Calculated properties

compound	symmetry	theory	result
W2Ru7Pt	P3m1	SevenNet-0 (machine-learned potential)	unit cell volume (10 atoms) 147.1 Å³; volume per atom 14.71 Å³
PbSi<sub>2</sub>Sn<sub>3</sub>	Imm2, #44	PET-OMAD-S (machine-learned potential)	volume of the conventional unit cell (Z = 2) 363.3 Å³